Cu1 Rh2 W1 (I4/mmm); r2SCAN; Fermi-level DOS including spin-orbit effects: 0.42 per eV per atom; cohesive energy including spin-orbit coupling: 5.66 eV/atom